Calculated properties

1. monoclinic TaMo3S6Se2 (Pm), S-site Br (Br_S) (site 2 of 6), substitution level 1/12: LDA (remark: doubtful: it includes the strain energy of another functional's geometry) substitution energy -0.2 eV